DFT results

Compound & Symmetry & Case & Theory & Remark & Result \\
\hline
Ba2Ga6O11 & Pnnm & interstitial Ga, in the growth that favours it most & r2SCAN with HSE06 band edges & - & formation energy with Fermi level at valence band top (charge +3) -6.23 eV; formation energy with Fermi level at valence band top (charge +2) -3.06 eV; formation energy with Fermi level at valence band top (charge 0) 3.24 eV; formation energy with Fermi level at valence band top (charge -1) 8.09 eV \\
tetragonal AlGaSrS$_4$ & P4/nbm, #125 & H interstitial (H$_{\mathrm{i}}$), in the growth limit that most favours this defect & r2SCAN with HSE06 band edges & - & formation energy with Fermi level at valence band top (charge +1) -0.22 eV; formation energy with Fermi level at valence band top (charge 0) 2.81 eV; formation energy with Fermi level at valence band top (charge -1) 4.96 eV \\
orthorhombic anhydrous magnesium sulfate & Cmcm, #63 & Li atom occupying a Mg lattice site (LiMg), in the growth limit that most favours this defect & r2SCAN with HSE06 band edges & further charges may be stable & formation energy with Fermi level at valence band top (charge +1) 1.98 eV; formation energy with Fermi level at valence band top (charge 0) 1.07 eV; formation energy with Fermi level at valence band top (charge -1) 2.96 eV \\
orthorhombic Cu$_2$BaSe$_2$ & - & Cu-on-Ba antisite defect (CuBa), in the growth limit that most favours this defect & r2SCAN with HSE06 band edges & - & formation energy with Fermi level at valence band top (charge 0) 1.09 eV; formation energy with Fermi level at valence band top (charge -1) 1.11 eV; formation energy with Fermi level at valence band top (charge -3) 3.82 eV \\
corundum-type indium sulphide & - & Mn atom occupying an In lattice site (MnIn), in the growth limit that most favours this defect & r2SCAN with HSE06 band edges & - & formation energy with Fermi level at valence band top (charge -1) 1.84 eV \\
monoclinic AgInS$_2$O$_8$ & C2/m, #12 & Cl atom occupying an O lattice site (ClO), 4i site at (0.27, 0, 0.11), under the growth conditions most favorable for the defect & r2SCAN with HSE06 band edges & - & formation energy with Fermi level at valence band top (charge +1) 0.27 eV; formation energy with Fermi level at valence band top (charge -1) 4.44 eV \\
h-boron nitride & P6$_3$/mmc, #194 & P interstitial (P$_{\mathrm{i}}$), in the growth limit that most favours this defect & r2SCAN+rVV10 with HSE06 band edges & - & formation energy with Fermi level at valence band top (charge +1) 3.61 eV; formation energy with Fermi level at valence band top (charge 0) 5.50 eV; formation energy with Fermi level at valence band top (charge -1) 8.38 eV; formation energy with Fermi level at valence band top (charge -2) 13.33 eV; formation energy with Fermi level at valence band top (charge -3) 19.40 eV \\
Ga8SbAs7 & F-43m & Sb on Ga's site, site 16e at 0.62 0.62 0.62, in the growth that favours it most & r2SCAN with HSE06 band edges & further charges may be stable & formation energy with Fermi level at valence band top (charge +2) 1.00 eV; formation energy with Fermi level at valence band top (charge +1) 1.33 eV; formation energy with Fermi level at valence band top (charge 0) 2.08 eV \\
cubic calcium scandium oxide & Fd$\bar{3}$m, #227 & O vacancy defect (VO), in the growth limit that most favours this defect & r2SCAN with HSE06 band edges & further charges may be stable & formation energy with Fermi level at valence band top (charge +2) -6.58 eV; formation energy with Fermi level at valence band top (charge +1) -3.64 eV; formation energy with Fermi level at valence band top (charge 0) 0.51 eV \\
Mg2Mo3O8 & P63mc & Li on Mg's site, site 2b at 1/3 2/3 0, in the growth that favours it most & r2SCAN with HSE06 band edges & - & formation energy with Fermi level at valence band top (charge -1) 1.52 eV \\
orthorhombic silver tetrathioarsenate & Pmn2$_1$, #31 & Si atom occupying an As lattice site (SiAs), in the growth limit that most favours this defect & r2SCAN with HSE06 band edges & - & formation energy with Fermi level at valence band top (charge +1) 1.00 eV; formation energy with Fermi level at valence band top (charge 0) 0.83 eV; formation energy with Fermi level at valence band top (charge -1) 0.95 eV \\
CoBO3 & R-3c & interstitial O, in equilibrium with the phases into which the crystal would decompose & r2SCAN with HSE06 band edges & further charges may be stable & formation energy with Fermi level at valence band top (charge 0) 4.47 eV; formation energy with Fermi level at valence band top (charge -2) 11.14 eV \\
CuZn2AlS4 & I-42m & interstitial H, in the growth that favours it most & r2SCAN with HSE06 band edges & - & formation energy with Fermi level at valence band top (charge +1) 0.57 eV; formation energy with Fermi level at valence band top (charge 0) 2.41 eV; formation energy with Fermi level at valence band top (charge -1) 3.91 eV \\
monoclinic BaSn$_2$O$_4$H$_2$ & P2$_1$/m, #11 & N atom occupying an O lattice site (NO), Wyckoff position 2e at (0.79, 0.25, 0.71), chemical potentials fixed by the host's decomposition products & r2SCAN+rVV10 with HSE06 band edges & further charges may be stable & formation energy with Fermi level at valence band top (charge +1) 2.23 eV; formation energy with Fermi level at valence band top (charge 0) 1.94 eV; formation energy with Fermi level at valence band top (charge -1) 2.77 eV \\
GaAl2P3 & Cc & Gd on Ga's site, in the growth that favours it most & r2SCAN with HSE06 band edges & - & formation energy with Fermi level at valence band top (charge 0) 2.28 eV \\
CuAu-ordered Ga$_2$SbAs & - & Si atom occupying a Ga lattice site (SiGa), in the growth limit that most favours this defect & r2SCAN+rVV10 with HSE06 band edges & - & formation energy with Fermi level at valence band top (charge +1) 0.26 eV; formation energy with Fermi level at valence band top (charge 0) 0.92 eV \\
chalcopyrite CdSnP2 & I-42d & P on Sn's site, in the growth that favours it most & r2SCAN+rVV10 with HSE06 band edges & further charges may be stable & formation energy with Fermi level at valence band top (charge +1) 0.30 eV; formation energy with Fermi level at valence band top (charge 0) 1.50 eV; formation energy with Fermi level at valence band top (charge -1) 3.07 eV \\
triclinic Zr$_3$Y$_4$O$_{12}$ & P$\bar{1}$, #2 & Y vacancy defect (VY), 2i site at (0.3, 0.13, 0.61), under the growth conditions most favorable for the defect & r2SCAN with HSE06 band edges & further charges may be stable & formation energy with Fermi level at valence band top (charge +3) 2.67 eV; formation energy with Fermi level at valence band top (charge +2) 3.46 eV; formation energy with Fermi level at valence band top (charge +1) 4.49 eV; formation energy with Fermi level at valence band top (charge 0) 5.79 eV; formation energy with Fermi level at valence band top (charge -1) 7.45 eV; formation energy with Fermi level at valence band top (charge -2) 8.93 eV \\
tetragonal TbSF & P4/nmm, #129 & S-on-F antisite defect (SF), in the growth limit that most favours this defect & r2SCAN with HSE06 band edges & - & formation energy with Fermi level at valence band top (charge +1) 1.12 eV; formation energy with Fermi level at valence band top (charge 0) 2.00 eV; formation energy with Fermi level at valence band top (charge -1) 2.89 eV \\
YInO3 & P63cm & Y vacancy, site 4b at 1/3 2/3 0.04, in the growth that favours it most & r2SCAN with HSE06 band edges & - & formation energy with Fermi level at valence band top (charge +3) 4.46 eV; formation energy with Fermi level at valence band top (charge +2) 5.04 eV; formation energy with Fermi level at valence band top (charge +1) 5.76 eV; formation energy with Fermi level at valence band top (charge -2) 9.41 eV; formation energy with Fermi level at valence band top (charge -3) 11.20 eV \\
orthorhombic Sr$_4$Ba$_3$O$_7$ & Immm, #71 & Sr-on-Ba antisite defect (SrBa), under growth conditions most conducive to the defect, on the 2a site at (0, 0, 0) & r2SCAN with HSE06 band edges & Its formation energy is below zero at every Fermi level, so either the crystal takes up this defect in bulk, or a competing phase that would limit it isn't listed & formation energy with Fermi level at valence band top (charge 0) -0.35 eV \\
rhombohedral Al$_7$GaO$_{12}$ & R$\bar{3}$, #148 & Dy atom occupying a Ga lattice site (DyGa), in the growth limit that most favours this defect & r2SCAN with HSE06 band edges & - & formation energy with Fermi level at valence band top (charge +1) 1.49 eV; formation energy with Fermi level at valence band top (charge 0) 2.66 eV; formation energy with Fermi level at valence band top (charge -1) 10.04 eV; formation energy with Fermi level at valence band top (charge -2) 16.74 eV \\
Ga5As3Se3 & Pmm2 & N on Se's site, site 2h at 0.5 0.35 0.28, in the growth that favours it most & r2SCAN+rVV10 with HSE06 band edges & further charges may be stable & formation energy with Fermi level at valence band top (charge +1) 2.08 eV; formation energy with Fermi level at valence band top (charge 0) 1.99 eV; formation energy with Fermi level at valence band top (charge -1) 2.48 eV \\
barium calcium gallium oxide BaCaGa$_4$O$_8$ & Imm2, No. 44 & Ca-on-Ba antisite defect, in the growth that favours it most & r2SCAN with HSE06 band edges & - & formation energy with Fermi level at valence band top (charge +1) -0.44 eV; formation energy with Fermi level at valence band top (charge 0) 0.77 eV \\